Computed values

[DFT (r2SCAN)] C3 Hf2 Mo2 in C2/m, monoclinic: unit-cell volume = 178.1 Å³, number of atoms in the cell = 14, volume per atom = 12.72 Å³